Sm$_{2}$ZnS$_{2}$O$_{14}$Te$_{2}$ (P$\bar{1}$), at T = 300 K by DFT (r2SCAN) => median velocity of the phonons responsible for heat conduction 2.3 km/s
Sc$_{3}$Y (Imm2) by DFT (r2SCAN) => R(450 nm) 57 %, R(550 nm) 55 %, R(633 nm) 54 %, R(650 nm) 53 %
ordered Ga$_{0.25}$Al$_{0.75}$N (Pmn2$_{1}$), $\mathrm{N_{Al}}$, site 2a: 0 0.83 0.5 by r2SCAN with HSE06 band edges => (4-/3-) charge transition level above the VBM 4.89 eV, (4-/3-) charge transition level below the CBM 0.07 eV
PdTa$_{2}$Se$_{4}$S$_{2}$ (C2/m) by r2SCAN+rVV10 => ΔH$_{f}$ -0.84 eV per atom
2D heterostructure GaSe/Sb$_{2}$Te$_{3}$ by r2SCAN+rVV10 => binding energy per unit area 13.30 meV Å⁻², interfacial distance 3.559 Å, interface dipole Δ -0.036 eV
melt-quenched amorphous Ge–Te–Se–S (30 at.% Ge, 26 at.% Te, 16 at.% Se and 28 at.% S) by r2SCAN with HSE06's shift (remark: a learned potential made the glass; this method failed a lab check: Tauc gap, between like materials) => computed E$_{Tauc}$ 1.174 eV
Bi$_{4}$CsF$_{13}$ (I$\bar{4}$) by hybrid DFT (HSE06) => computed band gap 6.47 eV
Mo$_{2}$Sr$_{2}$NO$_{5}$ (P4/mmm) by DFT (r2SCAN) => DOS near E$_{F}$ (about ±0.2 eV) 0.239 states/eV per atom
C$_{4}$H$_{8}$Br$_{4}$O$_{2}$Sn (Pbcn) by r2SCAN+rVV10 shifted to the HSE06 gap => long-wavelength refractive index 1.82, ε$_{inf}$ 3.31, index of refraction n for 589 nm light 1.87, optical birefringence (λ → ∞) 0.074, optical anisotropy Δn (589 nm) 0.085, constringence 20
CuAgO$_{2}$ (I4$_{1}$22) by DFT (r2SCAN) => ΔH$_{f}$ -0.44 eV per atom
CuGePS (R3m) by HSE06 with spin–orbit coupling => smallest eigenvalue of the electron effective-mass tensor 0.23 m₀, maximum electron effective mass m*$_{e}$,max over all directions 0.42 m₀, electron effective mass m$_{n}$* (density of states) 0.80 m₀, conduction-band effective DOS at 300 K 1.8e+19 cm⁻³, m$_{h}$* 0.51 m₀, smallest eigenvalue of the hole effective mass tensor 0.40 m₀
CuPdRhHf (Pmmm) by DFT (r2SCAN) => ΔH$_{f}$ -0.70 eV per atom